Calculated properties

Calculations on tetragonal Ni₂Zr₅Sb in I4/mcm with r2SCAN meta-GGA yield an electric field gradient V_zz at Ni of -3.59 ×10²¹ V/m², a η_Q(Ni) of 0.53, a Ni quadrupolar coupling constant C_Q (absolute value) of 14.1 MHz, a highest-frequency Ni NQR line of 7.36 MHz, an electric field gradient V_zz at Sb of 2.91 ×10²¹ V/m² and a η_Q(Sb) of 0.00. With r2SCAN meta-GGA, we obtain for orthorhombic Pt₅PdNi₄ in Pmmm an electric field gradient V_zz at Pd of -0.83 ×10²¹ V/m², a η_Q(Pd) of 0.57, a Pd quadrupolar coupling constant C_Q (absolute value) of 13.2 MHz and a highest-frequency Pd NQR line of 3.75 MHz. With r2SCAN meta-GGA, we obtain for orthorhombic ZnIrHf in Cmcm an electric field gradient V_zz at Hf of 14.0 ×10²¹ V/m², a Hf quadrupolar coupling constant C_Q (absolute value) of 1137 MHz, an electric field gradient V_zz at Zn of 10.4 ×10²¹ V/m² and a η_Q(Zn) of 0.28. Calculations on TaP4S4Cl5 in P-1 with r2SCAN+rVV10 yield an electric field gradient V_zz at Ta of 12.6 ×10²¹ V/m², a η_Q(Ta) of 0.09, a Ta quadrupolar coupling constant C_Q (absolute value) of 965 MHz and a highest-frequency Ta NQR line of 207 MHz. Calculations on orthorhombic Zn₆HfY₅ in Immm with r2SCAN meta-GGA yield an electric field gradient V_zz at Hf of -7.03 ×10²¹ V/m², a η_Q(Hf) of 0.59, a Hf quadrupolar coupling constant C_Q (absolute value) of 573 MHz and a highest-frequency Hf NQR line of 118 MHz. Calculations on BaAg2GeSe2S2 in C2 with r2SCAN+rVV10 yield an electric field gradient V_zz at Ge of 1.54 ×10²¹ V/m², a η_Q(Ge) of 0.32, a Ge quadrupolar coupling constant C_Q (absolute value) of 7.30 MHz, a highest-frequency Ge NQR line of 1.21 MHz, an electric field gradient V_zz at Se of 28.7 ×10²¹ V/m² and a η_Q(Se) of 0.69. Calculations on rhombohedral GaTa₂C in R3m with r2SCAN meta-GGA yield an electric field gradient V_zz at Ga of -13.0 ×10²¹ V/m², a η_Q(Ga) of 0.00, a Ga quadrupolar coupling constant C_Q (absolute value) of 53.6 MHz, a highest-frequency Ga NQR line of 26.8 MHz, an electric field gradient V_zz at C of 0.20 ×10²¹ V/m² and a η_Q(C) of 0.00. With r2SCAN+rVV10, we obtain for monoclinic C₂H₇N₄O₅PZn in P2₁/c an electric field gradient V_zz at Zn of 3.75 ×10²¹ V/m², a η_Q(Zn) of 0.51, a Zn quadrupolar coupling constant C_Q (absolute value) of 11.1 MHz, a highest-frequency Zn NQR line of 3.18 MHz, an electric field gradient V_zz at P of -2.97 ×10²¹ V/m² and a η_Q(P) of 0.99. Calculations on rhombohedral Al₄Pt₂V in R3̄m with r2SCAN meta-GGA yield an electric field gradient V_zz at V of -0.70 ×10²¹ V/m², a η_Q(V) of 0.00, a V quadrupolar coupling constant C_Q (absolute value) of 0.884 MHz and a highest-frequency V NQR line of 0.190 MHz. With r2SCAN meta-GGA, we obtain for orthorhombic Dy₃NS₃ in Pnma an electric field gradient V_zz at N of 1.12 ×10²¹ V/m², a η_Q(N) of 0.82, a N quadrupolar coupling constant C_Q (absolute value) of 0.555 MHz and a highest-frequency N NQR line of 0.530 MHz. Calculations on tetragonal Pt₉Fe₂Sc in P4/mmm with r2SCAN meta-GGA yield an electric field gradient V_zz at Sc of 0.06 ×10²¹ V/m², a η_Q(Sc) of 0.00, a Sc quadrupolar coupling constant C_Q (absolute value) of 0.327 MHz, a highest-frequency Sc NQR line of 0.070 MHz, an electric field gradient V_zz at Fe of 0.44 ×10²¹ V/m² and a η_Q(Fe) of 0.00. With r2SCAN+rVV10, we obtain for monoclinic YLa₅P₆ in C2/m an electric field gradient V_zz at Y of -0.06 ×10²¹ V/m² and a η_Q(Y) of 0.02. Calculations on Hf3NiAu2Zn3 in P-62m with r2SCAN meta-GGA yield an electric field gradient V_zz at Ni of 0.44 ×10²¹ V/m² and a η_Q(Ni) of 0.00. With r2SCAN meta-GGA, we obtain for Rh2AuSn2 in P4/mbm an electric field gradient V_zz at Rh of 2.80 ×10²¹ V/m², an electric field gradient V_zz at Sn of -16.8 ×10²¹ V/m² and a η_Q(Sn) of 0.58. With r2SCAN meta-GGA, we obtain for orthorhombic PdCa₂BaO₅ in Immm an electric field gradient V_zz at Ba of 14.6 ×10²¹ V/m², a η_Q(Ba) of 0.15, a Ba quadrupolar coupling constant C_Q (absolute value) of 83.1 MHz, a highest-frequency Ba NQR line of 41.7 MHz, an electric field gradient V_zz at Ca of -2.18 ×10²¹ V/m² and a η_Q(Ca) of 0.47. With r2SCAN+rVV10, we obtain for trigonal Ta₂AgS₄ in P3m1 an electric field gradient V_zz at Ag of -11.2 ×10²¹ V/m² and a η_Q(Ag) of 0.00.